DFT results

SnTa3 [No. 223] was studied in PET-OMAD-S (machine-learned potential), where its unit cell volume equals 145.0 Å³, its number of atoms in the cell equals 8 and its volume per atom equals 18.12 Å³.
Al6Cu2CoPt [No. 156] was studied in DFT (r2SCAN), where its conventional cell volume (10 atoms) equals 146.3 Å³ and its volume per atom equals 14.63 Å³.
AlInLi2S4 [No. 121] was studied in hybrid DFT (HSE06), where its unit cell volume (16 atoms) equals 336.3 Å³.
Within DFT (LDA), Sc2YN3 [No. 123] is found to have a unit-cell volume of 144.0 Å³ and a number of atoms in the cell of 12.
CuPt2Sc4 [No. 166] was studied in DFT (r2SCAN), where its cell volume V (hexagonal axes, Z = 3) equals 405.3 Å³ and its volume per atom equals 19.30 Å³.
BeAlB [F-43m] was studied in DFT (r2SCAN), where its unit cell volume (Z = 4) equals 121.2 Å³.
Within PET-OMAD-S (machine-learned potential), Hg5ZnSe4Te2 [No. 156] is found to have a cell volume of 355.4 Å³ and a number of atoms in the cell of 12.
Within r2SCAN+rVV10, Cu2SiO6Se [No. 14] is found to have a conventional cell volume of 485.2 Å³ and a number of atoms in the cell of 40.
AlGa2Sb3 [No. 156] was studied in PET-OMat-S (machine-learned potential), where its cell volume (Z = 1) equals 180.5 Å³ and its volume per atom equals 30.08 Å³.
Within DFT (r2SCAN), UNi2Sn [Fm-3m] is found to have a unit-cell volume (Z = 4) of 272.8 Å³.
Within r2SCAN+U+rVV10, SnV3Cl8 [R-3m] is found to have a unit-cell volume (hexagonal axes) of 860.0 Å³ and a number of formula units Z of 3.
La2SnN2Se2 [I4/mmm] was studied in DFT (PBEsol), where its cell volume equals 272.0 Å³ and its number of formula units Z equals 2.
Within DFT (r2SCAN), CaBeGe [P-6m2] is found to have a unit cell volume (3 atoms) of 58.44 Å³.
GaMn2Re [No. 225] was studied in DFT (r2SCAN), where its conventional cell volume (Z = 4) equals 195.5 Å³.
PbCuLa [No. 186] was studied in PET-OMAD-S (machine-learned potential), where its conventional cell volume (6 atoms) equals 146.2 Å³.
Within r2SCAN+U+rVV10, Cr2EuF12 [No. 2] is found to have a cell volume of 356.7 Å³ and a number of atoms in the cell of 30.
Sn6CaSr [No. 166] was studied in PET-MAD-S 1.6 (machine-learned potential), where its cell volume V (hexagonal axes) equals 1368 Å³ and its number of atoms in the cell equals 48.
ZnCd2PbSe4 [No. 1] was studied in DFT (PBEsol), where its unit-cell volume (Z = 2) equals 412.4 Å³ and its volume per atom equals 25.78 Å³.
ZnPtMg2 [No. 123] was studied in PET-MAD-S 1.6 (machine-learned potential), where its volume of the conventional unit cell equals 64.20 Å³, its number of atoms in the cell equals 4 and its volume per atom equals 16.05 Å³.
CuAg [No. 129] was studied in DFT (PBEsol), where its unit-cell volume (Z = 4) equals 112.1 Å³.
Within DFT (PBEsol), Cu2DySi2 [No. 139] is found to have a cell volume of 153.0 Å³ and a number of atoms in the cell of 10.
Cd2Hg5Te7 [R3m] was studied in MACE-MPA-0 (machine-learned potential), where its cell volume V (hexagonal axes) equals 1553 Å³ and its number of formula units Z equals 3.
Within LDA+U, titanium orthosilicate [No. 186] is found to have a conventional cell volume of 246.7 Å³ and a number of formula units Z of 2.
MgSnPb3Se3Te2 [Cm] was studied in SevenNet-0 (machine-learned potential), where its cell volume equals 600.5 Å³ and its number of formula units Z equals 2.
Within DFT (r2SCAN), ReCoO4 [No. 65] is found to have a unit-cell volume of 117.0 Å³ and a number of atoms in the cell of 12.
Hg4Cd [P213] was studied in DFT (r2SCAN), where its volume of the conventional unit cell equals 520.0 Å³ and its number of atoms in the cell equals 20.
Within DFT (PBEsol), zinc-blende indium nitride is found to have a conventional cell volume of 123.4 Å³ and a number of atoms in the cell of 8.
MnIrPtAl [F-43m] was studied in hybrid DFT (HSE06), where its cell volume (16 atoms) equals 227.5 Å³ and its volume per atom equals 14.22 Å³.
Within DFT (r2SCAN), Cs2BiF5 [P-1] is found to have a cell volume (16 atoms) of 349.9 Å³.
RbTi2P3O12 [No. 167] was studied in HSEsol, where its unit-cell volume (hexagonal axes) equals 1392 Å³ and its number of atoms in the cell equals 108.
sodium tetrathiotantalate [No. 215] was studied in DFT (r2SCAN), where its unit-cell volume equals 327.6 Å³ and its number of formula units Z equals 1.
Zr2As2TeSe [Imm2] was studied in DFT (r2SCAN), where its conventional cell volume equals 262.6 Å³ and its number of formula units Z equals 2.